{"compound": "α-tin(II) oxide (SnO)", "space_group": "P4/nmm", "method": "r2SCAN+rVV10", "energy above hull [meV/atom]": 39, "cohesive energy [eV/atom]": 4.58, "states at Fermi level [per eV per atom]": 0.019, "unenhanced Sommerfeld coefficient [mJ/(mol K²)]": 0.08, "density [g/cm³]": 6.52, "formation energy with spin-orbit coupling [eV/atom]": -1.414, "observed": "cohesive energy 837.1 kJ/mol, or 4.338 eV per atom (enthalpy of atomisation at 298.15 K), density 6.45 g/cm³ (given as specific gravity), formation enthalpy -280.71 kJ/mol (romarchite)"}